Computed values

* cubic AlN4Ta3 in Pm-3m: r2SCAN meta-GGA mean net atomic charge of Al from Bader analysis 2.43 e, mean net atomic charge of Ta from Bader analysis 1.99 e, mean net atomic charge of N from Bader analysis -2.10 e
* CrRh5Pt6 in Immm: r2SCAN meta-GGA mean net atomic charge of Cr from Bader analysis 1.15 e, mean net atomic charge of Rh from Bader analysis 0.13 e, mean net atomic charge of Pt from Bader analysis -0.30 e
* Ba2Sr2Ca5 in C2/m: r2SCAN meta-GGA mean net atomic charge of Ba from Bader analysis 0.26 e, mean net atomic charge of Sr from Bader analysis 0.63 e, mean net atomic charge of Ca from Bader analysis -0.36 e
* monoclinic BMgPd3 in Cm: r2SCAN meta-GGA mean net atomic charge of Mg from Bader analysis 1.60 e, mean net atomic charge of Pd from Bader analysis -0.58 e, mean net atomic charge of B from Bader analysis 0.13 e
* Ca2YbSbO6 in Pc: r2SCAN meta-GGA mean net atomic charge of Ca from Bader analysis 1.59 e, mean net atomic charge of Yb from Bader analysis 2.16 e, mean net atomic charge of Sb from Bader analysis 3.04 e, mean net atomic charge of O from Bader analysis -1.40 e
* SrIn2Se4 in I422: r2SCAN+rVV10 mean net atomic charge of Sr from Bader analysis 1.57 e, mean net atomic charge of In from Bader analysis 1.11 e, mean net atomic charge of Se from Bader analysis -0.95 e
* cubic HgRh2S4 in Fd-3m: r2SCAN meta-GGA mean net atomic charge of Hg from Bader analysis 0.56 e, mean net atomic charge of Rh from Bader analysis 0.64 e, mean net atomic charge of S from Bader analysis -0.46 e
* orthorhombic Mg3MnN4 in Pmn2_1: r2SCAN meta-GGA mean net atomic charge of Mg from Bader analysis 1.70 e, mean net atomic charge of Mn from Bader analysis 1.68 e, mean net atomic charge of N from Bader analysis -1.69 e
* monoclinic Fe12P7Tb2 in Pm: r2SCAN meta-GGA mean net atomic charge of Tb from Bader analysis 1.55 e, mean net atomic charge of Fe from Bader analysis 0.39 e, mean net atomic charge of P from Bader analysis -1.11 e
* monoclinic F6KTl2Y in P2_1/c: r2SCAN meta-GGA mean net atomic charge of K from Bader analysis 0.89 e, mean net atomic charge of Tl from Bader analysis 0.87 e, mean net atomic charge of Y from Bader analysis 2.37 e, mean net atomic charge of F from Bader analysis -0.83 e
* orthorhombic Ni2Pt in Cmcm: r2SCAN meta-GGA mean net atomic charge of Ni from Bader analysis 0.28 e, mean net atomic charge of Pt from Bader analysis -0.55 e
* cubic I6Rb2Sn: r2SCAN+rVV10 mean net atomic charge of Rb from Bader analysis 0.87 e, mean net atomic charge of Sn from Bader analysis 1.34 e, mean net atomic charge of I from Bader analysis -0.51 e
* orthorhombic F5Ni3O in Amm2: r2SCAN+U mean net atomic charge of Ni from Bader analysis 1.52 e, mean net atomic charge of O from Bader analysis -0.78 e, mean net atomic charge of F from Bader analysis -0.75 e
* orthorhombic MgSb2Sn2 in Cmc2_1: r2SCAN+rVV10 mean net atomic charge of Mg from Bader analysis 1.52 e, mean net atomic charge of Sn from Bader analysis 0.27 e, mean net atomic charge of Sb from Bader analysis -1.03 e
* monoclinic Ag2NpRb2Se4 in C2/m: r2SCAN+rVV10 mean net atomic charge of Rb from Bader analysis 0.80 e, mean net atomic charge of Ag from Bader analysis 0.22 e, mean net atomic charge of Np from Bader analysis 1.89 e, mean net atomic charge of Se from Bader analysis -0.98 e
* Tl2ZrTe3 in P21/m: r2SCAN+rVV10 mean net atomic charge of Tl from Bader analysis 0.47 e, mean net atomic charge of Zr from Bader analysis 1.78 e, mean net atomic charge of Te from Bader analysis -0.91 e